First-principles data

r2SCAN gives Zr3Fe5Co3Al (R3m) a cell volume per atom of 14 Å^3/atom.
r2SCAN gives K2AgIn3F12 (R-3m) a cell volume per atom of 17 Å^3/atom.